Q: What does r2SCAN give for Hf3Zr3GaBi2 (space group P-62m)?
A: The calculated band gap with spin-orbit coupling is 0.00 eV.

Q: What does r2SCAN give for LaRh2SnP (lanthanum rhodium tin phosphide) (space group P4/nmm, #129)?
A: The calculated band gap with spin-orbit coupling is 0.00 eV.

Q: What does r2SCAN give for Zr3NiRhPtAl3 (space group P-6)?
A: The calculated band gap with spin-orbit coupling is 0.00 eV.

Q: What does HSEsol give for Tl23AgMg4Cl32 (thallium silver magnesium chloride) (space group Cmmm, #65)?
A: The calculated band gap with spin-orbit coupling is 2.94 eV, the density is 5.15 g/cm³ and the energy above competing phases is 21 meV/atom.

Q: What does r2SCAN give for TiW (space group Cmmm)?
A: The calculated band gap with spin-orbit coupling is 0.00 eV.

Q: What does r2SCAN give for the Sc-Ru-Au compound Sc3Ru2Au (space group P4/mmm, #123)?
A: The calculated band gap with spin-orbit coupling is 0.00 eV.

Task: estimate the HSE06 result for CdBiSb (cadmium bismuth antimonide) (space group C2, #5).
Answer: calculated band gap with spin-orbit coupling 0.00 eV

Q: What does HSE06 give for Ba4Bi3InO12 (barium bismuth indium oxide) (space group Im-3m, #229)?
A: The calculated band gap with spin-orbit coupling is 0.00 eV.